Computed values

Ni5O8 in C2/m, (110) surface, ending in O over Ni, from the bulk band edges / HSE06 hybrid DFT / VBM depth below vacuum: 5.79 eV
O6 V2 Zr1 in Pbca / r2SCAN+U (remark: the magnetic order is undecided) / largest local moment: 0.84 Bohr magnetons / μ0M: 0.25 T / ferromagnetic stabilization energy relative to the lowest competing magnetic order: 0.0 meV per magnetic atom
Hf2Cu2In in P4/mbm / r2SCAN meta-GGA (remark: metallic, and in good metals electrons carry most of the heat) / K/μ: 2.48 / longitudinal sound velocity: 4.25 km s⁻¹ / shear-wave speed cs: 2.18 km s⁻¹ / mean sound velocity vm: 2.44 km s⁻¹ / T_Debye: 280 K / lower limit of lattice thermal conductivity: 0.71 W m-1 K-1
ordered Ga0.25Al1.75O3 in R-3, Al vacancy (VAl), 18f site at (0.0, 0.5, 0.15) / r2SCAN with HSE06 band edges / full width at half maximum of the emission band at 300 K for electron capture at charge -2: 0.85 eV
Ba2 Nb1 O6 Pr1 in P21/c / HSE06 hybrid DFT (remark: 4f levels left out) / calculated E_gap: 4.53 eV
CsAlO2 in I41/amd / HSE06 hybrid DFT / calculated direct gap Eg,dir: 6.141 eV
Fe4 Ni3 Pt1(11-20) surface in R3m, 5.1-Å-thick slab / GGA-PBEsol / surface energy σ: 2.43 J/m^2
Ca1 N2 Sr1 Zn1 in I4mm / HSE06 hybrid DFT / single-crystal elastic constant C44: 25.22 GPa / Hill-averaged Poisson ratio: 0.276 / longitudinal acoustic velocity (polycrystalline average): 5.621 km s⁻¹ / aggregate shear-wave velocity VS: 3.126 km s⁻¹ / elastic-constant Debye temperature TD: 398.1 K
Ca6 Cl2 I1 N3 in P-3m1 / HSE06 hybrid DFT / calculated E_gap: 3.32 eV
Hg1 O6 Pt3 in Cmmm / r2SCAN meta-GGA / r2SCAN full-QHA average linear CTE at 300 K: 5.1 10⁻⁶/K / absolute ratio of negative- to positive-Grüneisen mode contributions to thermal expansion at 300 K, calculated with r²SCAN: 0.00 %
KNO3 phase IV / r2SCAN meta-GGA / DOS effective mass md* of the conduction band: 9.7 mₑ / conduction band effective density of states Nc at 300 K: 7.6e+20 per cm³ / energy separation between the two lowest conduction bands: 0.00 eV / hole effective mass: 16 mₑ / density-of-states mass md* for holes: 16 mₑ / effective density of states for holes at T = 300 K: 1.6e+21 per cm³
H7 N1 S1 Si2 in Cc, +1.5% (001) biaxial strain / HSE06+BSE / Eb^exc of the direct-exciton ground state: 0.627 eV / spectral position of the lowest-energy bright exciton: 3.469 eV / real part of the complex refractive index at 589 nm with excitonic effects: 2.102
SnGe7 in Imm2, neutral Ge vacancy (site 5 of 7), 32-atom cell / r2SCAN meta-GGA / electronic DOS in a window of about ±0.4 eV centered on the Fermi energy: 0.173 states/eV per atom
As1 Au1 Sr2 in R3m / PBEsol+D3(BJ) (remark: without LO-TO splitting) / ω_max(Γ): 165 cm^-1
Ba2Bi2O2S3 in C2/m / r2SCAN shifted to the HSE06 gap + SOC / static refractive index n(0): 2.77 / optical permittivity ε_opt: 7.67 / real refractive index (589 nm): 3.34 / birefringence in the long-wavelength limit: 0.786 / double refraction for 589 nm light: 1.477 / photon energy hν at the 1 per micron onset of direct absorption: 1.88 eV
B1 Te2 Y5 in Pbam / r2SCAN+rVV10 / total spin magnetic moment with spin-orbit coupling: 0.99 μB per formula unit
wurtzite BeTe / r2SCAN meta-GGA / shear modulus: 42 GPa / tensile modulus: 103 GPa
Mg4 O9 Sb2 in P-3c1, T = 300 K / r2SCAN meta-GGA / cubic-to-harmonic force ratio in percent at classical thermal displacements: 14 / percentage contribution of four-phonon processes to the scattering of heat-carrying phonons: 3 / percentage contribution of tunneling to thermal conductivity: 4
MgTiCl6 in R-3 / HSE06 hybrid DFT / calculated direct gap Eg,dir: 3.269 eV / median optical transition energy: 7.722 eV
Dy2 O3 in Ia-3, substitutional F on the O site (FO) / DD-RSH-CAM (remark: further charges may be stable; 4f levels left out) / (0/+1) level relative to the valence band maximum: 6.00 eV / donor ionization energy (0/+1): 0.91 eV / acceptor ionization energy (-1/0): 6.65 eV / (-1/0) level's depth below the conduction band minimum: 0.26 eV
BaSrGe in Pnma / r2SCAN + SOC (remark: The undoped crystal's own electrons and holes change the coefficient by 10 μV/K or more up to 10¹⁸ per cm³ at 300 K, up to 10¹⁹ at 600 K and up to 10²⁰ at 900 K, and the second set's often at heavier doping and lower temperature too. Those values, of which some even have their sign reversed, hang on the gap, and on giving electrons and holes the same relaxation time. r2SCAN usually makes a gap too narrow. HSE06 gives these bands a gap of 0.36 eV) / Seebeck tensor component Scc at 300 K without doping: -220 μV/K / Seebeck tensor component Scc at 600 K without doping: -144 μV/K / Seebeck tensor component Scc at 900 K without doping: -132 μV/K
Cu1 La2 Pt1 Zn4 in Amm2 / optB86b-vdW / calculated E_gap: 0.00 eV
Ge2 O7 Pu1 Yb1 in C2 / r2SCAN meta-GGA / V/N: 14.3 Å³/atom
Ti2Cu2Zn in I4/mmm / r2SCAN meta-GGA / ratio of absorption cross-section to particle volume for a small sphere suspended in water at wavelengths of 400 to 700 nm: 15 μm²/μm³ / ratio of absorption cross-section to particle volume for a small sphere suspended in water at wavelengths of 700 to 1350 nm: 3.6 μm²/μm³
B2 Lu1 O6 Sc1 in R-3, +1% strain along the [0001] axis, no transverse cell relaxation / CAM-B3LYP / calculated E_gap: 9.91 eV
Al8 Fe4 Th1 in I4/mmm / r2SCAN meta-GGA / logarithmic volume derivative of the magnetic moment: 1.66 / K: 117 GPa
Se1 Sn3 Te2 in R32 / optPBE-vdW / electronic DOS in a window of about ±0.2 eV centered on the Fermi energy: 0.343 states/eV per atom
Cd1 Cu1 Na1 S2 in P3m1 / r2SCAN meta-GGA / average net Bader charge per Na atom: 0.86 e / average net Bader charge per Cu atom: 0.39 e / average net Bader charge per Cd atom: 0.90 e / average net Bader charge per S atom: -1.08 e
ordered Mg0.2Hg0.4Zn0.4Se in R3m, cell parameters taken from CdHg2Zn2Se5 / HSE06 hybrid DFT / calculated direct gap Eg,dir: 0.824 eV
In8 Mg4 Sr1 in I4/mmm / r2SCAN meta-GGA / In 5s orbital occupancy per atom: 1.4 / normalized first moment of the occupied In 5s projected density of states about EF: -5.21 eV / In 5p orbital occupancy per atom: 2.4 / normalized first moment of the occupied In 5p projected density of states about EF: -3.03 eV
S1 Zr1 in P63/mmc / r2SCAN meta-GGA / ratio of absorption cross-section to particle volume for a small sphere suspended in water at wavelengths of 400 to 700 nm: 19 μm²/μm³ / ratio of absorption cross-section to particle volume for a small sphere suspended in water at wavelengths of 700 to 1350 nm: 5.7 μm²/μm³
LiSrBi in Pnma / Boltzmann equation in the hybrid HSE06 / relative coherence contribution to the lattice thermal conductivity at 300 K (BTE, HSE06): 3.00 % / anisotropy factor κ_lat(max)/κ_lat(min) at T = 300 K from the BTE with the HSE06 hybrid functional: 1.63 / lowest directional lattice thermal conductivity at 300 K from the Boltzmann transport equation with HSE06: 1.77 W m-1 K-1 / phonon ⟨Γ/ω⟩ at 300 K (HSE06, BTE): 2.20 % / Tr(κph)/3 at 300 K at the HSE06 level: 2.36 W m-1 K-1